BaAg2Te2 (space group I4/mmm) / r²SCAN / absolute entropy at 298.15 K: 267.25 J/(mol K)